First-principles data

PBEsol predicts that monoclinic Bi₂O₁₀S₃ in C2/c, no. 15 has a cell volume V (60 atoms) of 820.5 Å³.

r2SCAN gives ThSi in Pnma a cell volume V of 195.1 Å³ and a number of atoms in the cell of 8.

r2SCAN gives ZrSnGe2 in Cmcm a cell volume V (160 atoms) of 3282 Å³.

revPBE0 gives orthorhombic Hf₂O₈SiSn in Cmm2, no. 35 a cell volume V of 269.9 Å³ and a number of atoms in the cell of 24.

rev-vdW-DF2 gives monoclinic GeSe₂Sn in Cm, no. 8 a cell volume V of 813.0 Å³ and a number of atoms in the cell of 32.

r²SCAN-L gives cubic IrPd₃ in Pm3̄m, no. 221 a cell volume V of 59.99 Å³ and a number of formula units Z of 1.

HSE06 predicts that orthorhombic Cu₄O₄V in Immm, no. 71 has a cell volume V of 214.6 Å³ and a number of atoms in the cell of 18.

PET-MAD-S 1.6 (machine-learned potential) predicts that vacancy-ordered double perovskite Cs₂I₆Pt has a cell volume V (Z = 4) of 1526 Å³.